CaLaMg4Pt2 in Amm2 | r2SCAN | optical absorption per unit volume of a small spherical particle in water between 400 and 700 nm 24 μm²/μm³ | optical absorption per unit volume of a small spherical particle in water between 700 and 1350 nm 5.6 μm²/μm³
AgGaSe2 in Pmn21, #31, (100) surface plane, outermost layer AgGaSe2, subsurface AgGaSe2 | r²SCAN+rVV10 | mean in-plane tensile surface stress 1.0 N/m
Ti4Ni3Pd9 in P63/mmc, #194, neutral Ni vacancy (V_Ni) | r2SCAN | total magnetic moment change ΔM upon vacancy formation 0.00 μ_B
BiMgCo3O8 in R-3m, #166, at 300 K | r²SCAN+U | grain-interior phonon thermal conductivity parallel to a at 100 nm grain size 14 W/(m·K) | lattice thermal conductivity along the b axis within a single 100 nm grain 14 W/(m·K) | single-grain lattice thermal conductivity κ_l (c axis, 100 nm grain) 8.4 W/(m·K)
MgAl2Ge4As2Te2 in P-3m1, #164 | r²SCAN+rVV10 | total magnetic moment per atom 0.00 Bohr magnetons per atom
Co3Ga2B2 in Cmmm, #65 | PET-OMat-S (machine-learned potential) | atomic volume 10.1 Å³ per atom
RbNaS in P4/nmm, P on S's site | r²SCAN+rVV10 with HSE06 band edges | E_ZPL (hole capture, initial charge -1) 2.03 eV | lattice relaxation energy for hole capture by the -1 charge state 0.57 eV | average vibrational quantum for hole capture by a center of charge -1 23 meV | lower bound on the HR factor for hole capture at charge -1 25.1 | PL peak position for radiative hole capture by the -1 charge state 1.46 eV
Pt9Zn2Sb in P4/mmm, #123 | r2SCAN (remark: metallic, and in good metals electrons carry most of the heat) | K/G 3.11 | longitudinal sound velocity 4.23 km s⁻¹ | shear wave velocity 2.01 km s⁻¹ | average speed of sound 2.26 km s⁻¹ | characteristic Debye temperature Θ 271 K | κ_L,min 0.74 W/(m·K)
In2AlSb3 in I-4m2, #119, O dopant on a Sb site (O_Sb), site 4f at 0 0.5 0.58 | r²SCAN+rVV10 with HSE06 band edges | E_ZPL (hole capture, initial charge 0) 0.47 eV | lattice relaxation energy for hole capture by the 0 charge state 0.38 eV | average vibrational quantum for hole capture by a center of charge 0 14 meV | lower bound on the HR factor for hole capture at charge 0 27.5 | classical NMP hole-capture barrier (initial charge state 0) 0.01 eV
Fe5Ag3PtNi in Pmm2, #25 | r2SCAN | total magnetic moment per atom 1.61 Bohr magnetons per atom
Rb4EuI6 in R-3c | r²SCAN+rVV10 | site-resolved magnetic moment (Eu) 6.93 μ_B
K5CuO4 in P-1, #2 | r²SCAN+U | total magnetic moment per atom 0.00 Bohr magnetons per atom
Ti3VAl2C2 in P3m1, #156 | PBEsol | lowest zone-center optical phonon frequency (negative if imaginary) 102.1 cm-1
F-43m YNiBi(100) on Fm-3m PbS(100) | r²SCAN+rVV10 | ideal work of separation 1.12 J m-2 | closest atomic contact across the interface 2.28 Å
TiVMn in Imma | r2SCAN | real part of the dielectric constant at a wavelength of 633 nm 0.25 | Im(ε) at 633 nm 33
BaTa5O8 in P4/m | r2SCAN | nearest-neighbour Ta–O distance 2.06 Å | nearest-neighbour Ba–O distance 2.88 Å